Calculated properties

Q: What does r2SCAN+rVV10 give for LaCe3O4Br4 in #38?
A: The unit-cell volume is 499.2 Å³, the number of atoms in the cell is 24 and the volume per atom is 20.80 Å³.